DFT-HSE06 run on C16H20CuMo6N6O22 [No. 2] finished: maximum absolute local magnetic moment on Cu (atomic-sphere integration) = 0.79 μB
r2SCAN+U+rVV10 shifted to the HSE06 gap run on NaFeBr3 [No. 40] finished: absorption threshold for vertical transitions at α = 1 μm⁻¹ = 3.79 eV, theoretical offset of the absorption onset above the band gap = 0.10 eV, absorption threshold for vertical transitions at α = 10 μm⁻¹ = 4.75 eV, direct absorption coefficient at 589 nm = 0.00 per μm, ideal PCE at 0.5 μm absorber thickness (direct transitions only) = 0.3 %
DFT-r2SCAN run on MnFe2Ga3 [No. 65] finished: heat of formation = -0.15 eV atom⁻¹
r2SCAN+rVV10 shifted to the HSE06 gap run on AuGaTe2 [No. 1] finished: 589 nm refractive index along an indicatrix axis inclined at 45° to b = 3.68, RI at 589 nm (other vibration direction at 45° to the b-axis) = 4.19, RI at 589 nm (vibration direction 22° from a) = 4.68
DFT-r2SCAN run on LaBi2O6 [No. 162] finished: modulus of rigidity = 42.2 GPa, Young's modulus = 112 GPa, Poisson's ratio = 0.33, ρ = 7.51 g/cm3, bulk modulus (K) = 102 GPa, AU = 0.77
DFT-r2SCAN run on La3In4Ge2 [No. 12] finished: minimum first-shell coordination distance d_min of In = 2.705 Å, longest In–neighbour distance in the first coordination sphere = 2.822 Å
DFT-r2SCAN run on Ba2TiOF6 [No. 9] finished: number of electrons in occupied 5p states per Ba atom = 5.9, band center ε_5p − E_VBM of occupied Ba states = -9.02 eV, number of electrons in occupied 3d states per Ti atom = 1.9, band center ε_3d − E_VBM of occupied Ti states = -2.87 eV, number of electrons in occupied 2p states per O atom = 4.9, band center ε_2p − E_VBM of occupied O states = -0.92 eV
HSE06 with spin–orbit coupling run on Sr4Nb2O9 [P63/m], holes finished: thermoelectric power at room temperature and a carrier density of 1e+18 cm⁻³ = 746 μV/K, thermoelectric power at room temperature and a carrier density of 1e+19 cm⁻³ = 548 μV/K, thermoelectric power at room temperature and a carrier density of 1e+20 cm⁻³ = 350 μV/K, thermoelectric power at room temperature and a carrier density of 1e+21 cm⁻³ = 154 μV/K
r2SCAN+rVV10 run on HfO2(110) [Fm-3m]/Ga2AsP(100) [P-4m2] [zincblende (110)] stack finished: work of separation W_sep = 0.87 J/m2, shortest interfacial contact distance = 1.87 Å, interface dipole potential step ΔV = -0.74 eV
DFT-r2SCAN run on BaCu2GeS4 [No. 152] finished: frequency of the strongest Raman-active phonon = 349 1/cm, area fraction of the most intense Raman line in per cent = 53, absolute Raman scattering efficiency of the strongest line = 9600 ×10⁻⁹ per cm per sr, Raman scattering efficiency integrated over the whole spectrum = 18000 ×10⁻⁹ per cm per sr, ⟨ε∞⟩ = 7.04
DFT-r2SCAN run on Cu2(PO4)F [No. 15] finished: mean Cu on-site force constant = 179 N/m, mean P on-site force constant = 963 N/m, mean O on-site force constant = 345 N/m, mean F on-site force constant = 104 N/m
r2SCAN with spin–orbit coupling run on BaAgAuS2 [Cmme] finished: valence-band spin splitting = 0.00 meV, VB spin-splitting coefficient α = 0.00 eV Å, SOC-induced conduction-band spin splitting = 0.00 meV, spin-splitting coefficient αCB = 0.00 eV Å
r2SCAN+rVV10 and HSE06 run on Cs2NiP2S6 [No. 14] finished: static dielectric constant = 7.4
DFT-HSE06 run on AlSiSb [No. 164] (remark: doubtful) finished: theoretical bandgap = 0.27 eV
r2SCAN+rVV10 run on C10H8N6O4Tl2 [No. 14] finished: hole mass along the b-axis = 6.5 m_e, hole effective mass along a direction 3° from [10−1] = 20 m_e
HSE06 with spin–orbit coupling run on matlockite-type PbIF, mobile holes (h⁺) finished: maximum power factor divided by relaxation time at room temperature = 13 ×10¹⁰ W/(m K² s), maximum power factor divided by relaxation time at 600 K = 29 ×10¹⁰ W/(m K² s), maximum power factor divided by relaxation time at 900 K = 45 ×10¹⁰ W/(m K² s)
DFT-r2SCAN run on Cs2TiO(P2O7) [No. 62] finished: theoretical direct band gap = 4.17 eV
HSE06 with spin–orbit coupling run on GaTe [R-3m], holes finished: thermoelectric power at room temperature and a carrier density of 1e+18 cm⁻³ = 339 μV/K, thermoelectric power at room temperature and a carrier density of 1e+19 cm⁻³ = 160 μV/K, thermoelectric power at room temperature and a carrier density of 1e+20 cm⁻³ = 50 μV/K
DFT-r2SCAN run on Ga3Sb3Te4Se2 [No. 2], fixed Ga3Bi3Te4Se2 cell finished: lowest Γ-point phonon frequency excluding acoustic modes (imaginary reported as negative) = -71.08 1/cm
r2SCAN+U and HSE06 run on Cu2NiSiO5 [No. 12] finished: static dielectric constant = 7.7
DFT-r2SCAN run on Ba2Ti2GeO8 [Cmm2] finished: net magnetization = 0.00 μB per atom
HSE06+D3(BJ) run on Te3Se4 [No. 12], under 1.5 GPa pressure (remark: doubtful) finished: theoretical direct band gap = 0.523 eV
DFT-r2SCAN run on Y2MgCo2 [P4/mbm] finished: N_4d(EF) of Y in states/(eV·Y atom) = 0.64, N_3d(EF) of Co in states/(eV·Co atom) = 0.60
DFT-HSE06 run on Li2GaAlTe4 [No. 82] finished: theoretical bandgap = 2.49 eV
DFT-r2SCAN run on RuO2 on InP(001) finished: interface energy E_int = -2.30 J/m2
r2SCAN+rVV10 run on cubic CsGeBr3 [Pm-3m], (310) surface, ending in half a plane of Br over CsGeBr, from the bulk band edges finished: CBM depth below vacuum = 3.74 eV
MACE-MPA-0 (machine-learned potential) run on Mo2RuAl [No. 71] finished: lowest Γ-point phonon frequency excluding acoustic modes (imaginary reported as negative) = 122.4 1/cm
r2SCAN with spin–orbit coupling run on Bi2GeSe4 [No. 166], mobile holes (h⁺) (remark: The undoped crystal's own electrons and holes change the coefficient by 10 μV/K or more up to 10¹⁹ per cm³ at 600 K and up to 10²⁰ at 900 K, and the second set's often at heavier doping and lower temperature too. Those values hang on the gap, and on giving electrons and holes the same relaxation time. r2SCAN usually makes a gap too narrow. HSE06 gives these bands a gap of 0.33 eV) finished: peak τ-scaled power factor σS²/τ at room temperature under the constraint abs(S) ≥ 100 μV K⁻¹ = 27 ×10¹⁰ W/(m K² s)
PBEsol+DMFT at 600 K with J = 0.41 eV and a fixed double counting run on ZrFeBi [No. 216], j: 0.41, double counting: fixed, bands: pbesol, kelvin: 600 finished: DMFT magnetic-ion character of the band-edge states (lesser of the two edge values, 0 if there is no gap or a broad band defines it) = 0.00 %
DFT-r2SCAN run on CaAgVO4 [No. 62] finished: vibrational free energy at 50 K = 61 meV per atom, vibrational free energy at 100 K = 58 meV per atom, vibrational free energy at 200 K = 45 meV per atom, vibrational free energy at 298 K = 23 meV per atom, vibrational free energy at 600 K = -80 meV per atom, vibrational free energy at 1000 K = -273 meV per atom
r2SCAN+rVV10 run on LaCeSiCl2 [No. 156] finished: cell volume per atom = 28.9 Å³/atom
DFT-r2SCAN run on Hf2MoCu [No. 225] finished: number of electrons in occupied 5d states per Hf atom = 3.0, DOS-weighted average of E − EF over occupied Hf 5d states = -2.15 eV, number of electrons in occupied 4d states per Mo atom = 5.6, DOS-weighted average of E − EF over occupied Mo 4d states = -1.61 eV, number of electrons in occupied 3d states per Cu atom = 9.6, DOS-weighted average of E − EF over occupied Cu 3d states = -3.57 eV